At the hybrid DFT (HSE06) level, Na3Hg2In3Te8 (space group P-4) (at 1.5 GPa) shows a lattice constant a of 6.837 Å, a lattice constant c of 12.25 Å, a density of 5.321 g/cm³, a mean distance to the nearest neighbour of 2.818 Å, a shortest distance from In to its first shell of neighbours of 2.771 Å and a longest distance from In to its first shell of neighbours of 2.774 Å.
According to DFT (r2SCAN), WRu2Ir (space group Amm2) has a formation energy of -0.23 eV per atom.
According to DFT (r2SCAN), MgCu2Al (space group P63/mmc) has a wavelength (dip in reflectance) of 420 nm and a reflectance (dip in reflectance) of 48 %.
According to HSE06 + SOC, In2SiS3 (space group P-1) has a undoped Seebeck coefficient with scattering by density of states (900 K) of -220 μV/K.
At the MACE-MPA-0 (machine-learned potential) level, Ni7AuIn4 (space group P-6m2) shows a formation energy of 0.02 eV per atom.
At the DFT (r2SCAN) level, SrSbO3 (space group R-3) shows a net magnetic moment of 0.00 μB per atom.
According to r2SCAN+U+rVV10, V(OH)Cl (space group R3m) has an energy above hull of 42 meV/atom and a density of 3.29 g/cm³.
At the hybrid DFT (HSE06) level, Pb6HgSe7 (space group I4/mmm) shows a formation energy of -0.52 eV per atom.
At the hybrid DFT (HSE06) level, Tl2CaNb2O7 (space group C2/m) shows a calculated band gap of 2.46 eV.
According to hybrid DFT (HSE06), Li2CeBr6 (space group P-31m) has a calculated band gap of 2.58 eV.
At the r2SCAN+rVV10 and r2SCAN level, SrCaMgP2 (space group Cmc21) shows a mean longitudinal polar phonon of 36 meV.
According to DFT (r2SCAN), Ta6VFe5 (space group Cmmm) has a site moments (V) of 0.45 μB.
According to DFT (r2SCAN), molybdenum interstitial migration in fluorite-type CaF2 (doubly positive) (remark: r2SCAN's barrier changed by -0.50 eV from the smaller supercell to the larger, so it may not be converged in the cell's size; The program warned of excitonic_instability at the lowest form or on the highest hop, so an electronic state may not be the lowest; At the highest saddle the closed shell isn't the lowest electronic state; If the spin changes on the way, to 2 unpaired electrons, the barrier in r2SCAN in the smaller cell could be as low as 3.77 eV; If the spin changes on the way, to 4 unpaired electrons, the barrier in r2SCAN could be as low as 2.74 eV; If the spin changes on the way, to 4 unpaired electrons, the barrier in HSE06 could be as low as 2.74 eV) has a migration barrier (in all three dimensions) of 4.08 eV.
According to hybrid DFT (HSE06), Li2YNpTe4 (space group P2/m) has a calculated least direct gap of 1.26 eV.
According to r2SCAN+rVV10, CaSb4Te7 (space group P-3m1) has a volume of 32.9 Å³ per atom.
At the DFT (r2SCAN) level, SnSSe (space group Pmn21) (remark: doubtful: it includes the strain energy of another functional's geometry) shows a formation energy of -0.47 eV per atom.